DFT results

With r2SCAN+rVV10, we obtain for orthorhombic KCu2Cl4 in Fddd, no. 70 a magnetization of 0.070 T and a spin polarisation at the Fermi level of -100 %. With r²SCAN, we obtain for cubic NaCu3MnS4 in P-43m, no. 215 a magnetization of 0.20 T and a spin polarisation at the Fermi level of 100 %. Calculations on triclinic CsHgPd2F8 in P-1, no. 2 with r²SCAN yield a magnetization of 0.055 T. With r2SCAN+rVV10, we obtain for rhombohedral SrCr4Se8 in R-3m, no. 166 a magnetization of 0.38 T and a spin polarisation at the Fermi level of 71 %. With r2SCAN+U, we obtain for trigonal NaNiScF6 in P-31c, no. 163 a magnetization of 0.20 T. With r2SCAN+rVV10, we obtain for monoclinic Rb2SrPaS4 in P2/m, no. 10 a magnetization of 0.049 T. Calculations on trigonal EuMgCdAs2 in P3m1, no. 156 with r²SCAN yield a magnetization of 0.66 T and a spin polarisation at the Fermi level of 96 %. Calculations on V2S3 in C2/c with r²SCAN yield a magnetization of 0.54 T and a spin polarisation at the Fermi level of 100 %. With r2SCAN+U, we obtain for trigonal NaPbCrF6 in P-31c, no. 163 a magnetization of 0.26 T. Calculations on orthorhombic Fe4ZnAl in Cmcm, no. 63 with r²SCAN yield a magnetization of 1.59 T and a spin polarisation at the Fermi level of -20 %. Calculations on orthorhombic La6SnGe2 in Immm, no. 71 with r²SCAN yield a magnetization of 0.097 T and a spin polarisation at the Fermi level of 22 %. With r²SCAN, we obtain for Sc2CoPt in Fm-3m a magnetization of 0.18 T and a spin polarisation at the Fermi level of 78 %.